Computed values

When monoclinic BaCO3 [P21/m] (at 8 GPa) is calculated with HSE06+BSE, the binding energy of the lowest direct exciton is 2.094 eV and the refractive index at 589 nm with excitons is 1.916. Experiment gives BaCO3 (witherite, Pnma) at ambient pressure a refractive index of 1.6 (powder, pigment, direction-averaged). When CaWO4 [P2/c] (+1.6% biaxial strain in the (100) plane) is calculated with HSE06+BSE, the binding energy of the lowest direct exciton is 1.351 eV, the energy of the lowest bright exciton is 3.681 eV and the refractive index at 589 nm with excitons is 2.114. In the lab, unstrained CaWO4 (I41/a) shows a refractive index of 1.92 (at 430 nm). When Ba3Ga3Si2SbO14 [P321] is calculated with G0W0+BSE, the binding energy of the lowest direct exciton is 1.005 eV, the energy of the lowest bright exciton is 5.163 eV, the reflectance at 589 nm is 7.934 % and the refractive index at 589 nm is 1.784. We ran HSE06+BSE on C₄H₅Br₃O₃ [P1̄] (at 6 GPa) and found that its binding energy of the lowest direct exciton is 1.121 eV, its energy of the lowest bright exciton is 3.596 eV and its refractive index at 589 nm with excitons is 2.051.